r²SCAN gives orthorhombic LaZrCo10 in Pmmm an E_hull of 68 meV per atom, a cohesive energy per atom of 4.76 eV per atom, an electronic DOS g(EF) of 0.71 per eV per atom, a γ_bare of 20.0 mJ/(mol K²) and a ρ_calc of 8.22 g/cc. r²SCAN gives tetragonal SnPbTi2O6 in I4mm a heat capacity at constant pressure (300 K) of 201.0 J/(mol K) and an entropy at 298.15 K of 236.4 J/(mol K). r²SCAN gives tetragonal KLiFe2P2 in P4mm a cohesive energy per atom of 3.59 eV per atom, an electronic DOS g(EF) of 0.10 per eV per atom, a γ_bare of 1.38 mJ/(mol K²) and a ρ_calc of 3.20 g/cc. r²SCAN predicts that PtAu3Zn8 in Fmmm has an E_hull of 49 meV per atom, a cohesive energy per atom of 2.55 eV per atom, an electronic DOS g(EF) of 0.32 per eV per atom, a γ_bare of 9.1 mJ/(mol K²), a ρ_calc of 10.52 g/cc and a DFT+SOC formation energy of -0.238 eV per atom. Experimentally, MnTe2 (Pa-3) has a density of 6.15 g/cm³ (from lattice constant) and a formation enthalpy of -30 kcal/mol (298 K). r²SCAN predicts that orthorhombic MnTe2 in Pnnm has an E_hull of 26 meV per atom, a cohesive energy per atom of 2.97 eV per atom, an electronic DOS g(EF) of 0.15 per eV per atom, a γ_bare of 1.05 mJ/(mol K²), a ρ_calc of 6.02 g/cc and a DFT+SOC formation energy of -0.372 eV per atom. Experimentally, BaWO4 (I41/a) has a heat capacity of 133.8 J/(mol K) (298 K). r²SCAN predicts that BaWO4 in I41/amd has a CV at 50 K of 39.0 J/(mol K), a CV at 100 K of 70.8 J/(mol K), a CV at 200 K of 100.8 J/(mol K), a CV at 298 K of 116.4 J/(mol K), a CV at 600 K of 137.4 J/(mol K) and a CV at 1000 K of 144.6 J/(mol K). r²SCAN predicts that hexagonal Sr3PdSn3Ge2 in P-62m has an E_hull of 62 meV per atom, a cohesive energy per atom of 3.64 eV per atom, an electronic DOS g(EF) of 0.35 per eV per atom, a γ_bare of 7.47 mJ/(mol K²), a ρ_calc of 6.14 g/cc and a DFT+SOC formation energy of -0.637 eV per atom. PBEsol+DMFT gives cubic TiAgCu4 in F-43m an electronic specific heat coefficient of 15.156 mJ/(mol K²).